Crystal	Space group	System	Method	Result
rhombohedral TiZrMg2O6	R3, #146	+3% biaxial strain parallel to (11-20), zero out-of-plane strain	DFT (PBEsol)	onset of strong absorption (10 per μm) 3.705 eV; reflectance at 589 nm 16.36 %; refractive index at 589 nm 2.358; extinction coefficient at 589 nm 0.000; refractive index at 193 nm 2.169; extinction coefficient at 193 nm 1.321
Hf2Se3S3	Pm	-	r²SCAN+rVV10	volume 22.4 Å³ per atom